At the the filling of voids (a learned potential's choice of filling) level, RuMn3Si in P212121 (element: N) shows a N atoms taken up per formula unit of 1.